DFT results

Q: What does DFT (LDA) give for orthorhombic SiGe in Imm2, No. 44?
A: The unit cell volume is 253.2 Å³ and the number of atoms in the cell is 12.